Calculated properties

[r²SCAN shifted to the HSE06 gap] InLuO3 (space group P6_3cm): lowest photon energy with direct absorption coefficient α_dir ≥ 1 μm⁻¹ = 3.62 eV, theoretical E_onset − Eg = 0.28 eV, lowest photon energy with direct absorption coefficient α_dir ≥ 10 μm⁻¹ = 4.45 eV, linear absorption coefficient (direct transitions, 589 nm) = 0.00 per μm, ideal solar conversion efficiency of a 0.5 micron thick PV cell without phonon-assisted absorption = 0.8 %
[r²SCAN+rVV10] L12 VRh3(110) on half-Heusler YPtSb(110): closest atomic contact across the interface = 2.59 Å, interfacial dipole = 0.605 eV